Calculated properties

In experiments on PbMoO4 (I41/a), the thermal conductivity is 1.5 W/(m K) (same along a and c). We ran Boltzmann equation in PBEsol on wulfenite (lead molybdate) (temperature: 300) and found that its average lattice thermal conductivity at 300 K from the Boltzmann transport equation (PBEsol) is 1.38 W m-1 K-1, its PBEsol Boltzmann-transport lattice thermal conductivity κl along the lowest-κ direction at 300 K is 1.27 W m-1 K-1, its lattice thermal conductivity anisotropy κ_max/κ_min at 300 K (PBEsol, BTE) is 1.13, its mean relative phonon linewidth at 300 K (BTE, PBEsol) is 4.79 % and its κC/(κP + κC) at T = 300 K (PBEsol phonon BTE) is 23.59 %. We ran Boltzmann equation in PBEsol on tetragonal AgZn2InSe4 [I-42m, #121] (temperature: 300) and found that its average lattice thermal conductivity at 300 K from the Boltzmann transport equation (PBEsol) is 3.02 W m-1 K-1, its PBEsol Boltzmann-transport lattice thermal conductivity κl along the lowest-κ direction at 300 K is 2.92 W m-1 K-1, its lattice thermal conductivity anisotropy κ_max/κ_min at 300 K (PBEsol, BTE) is 1.05, its mean relative phonon linewidth at 300 K (BTE, PBEsol) is 2.62 % and its κC/(κP + κC) at T = 300 K (PBEsol phonon BTE) is 3.63 %. When tetragonal Ga2MoO6 [P4_2/mnm, #136] (temperature: 300) is calculated with Boltzmann equation in PBEsol, the average lattice thermal conductivity at 300 K from the Boltzmann transport equation (PBEsol) is 4.49 W m-1 K-1, the PBEsol Boltzmann-transport lattice thermal conductivity κl along the lowest-κ direction at 300 K is 3.97 W m-1 K-1, the lattice thermal conductivity anisotropy κ_max/κ_min at 300 K (PBEsol, BTE) is 1.20, the mean relative phonon linewidth at 300 K (BTE, PBEsol) is 6.12 % and the κC/(κP + κC) at T = 300 K (PBEsol phonon BTE) is 20.90 %.